Calculations on Ni7UO2(BO4)2(BO3)2 (space group Pnnm, no. 58) with r2SCAN+U yield a Weiss temperature of 17 K.
Calculations on K3NaFeCl6 (space group C2/m) with r2SCAN+U+rVV10 yield a Weiss temperature of -6.2 K.
With r2SCAN+rVV10, we obtain for Ag(BF4)2 (space group C2/m) a Weiss temperature of 2.1 K.
Calculations on Rb2K2OsO4 (space group C2/m, no. 12) with r2SCAN yield a Weiss temperature of -2.7 K.
Calculations on BaCo(PO4)2 (space group R-3, no. 148) with r2SCAN+U yield a Weiss temperature of -23 K.
With r2SCAN+U, we obtain for NbV3O8 (space group Cm, no. 8) a Weiss temperature of 129 K.
Calculations on Ba2TiVS6 (space group P-3m1, no. 164) with r2SCAN yield a Weiss temperature of -159 K.
Calculations on C5H11GdO8 (space group P21/m) with r2SCAN+rVV10 yield a Weiss temperature of -0.42 K.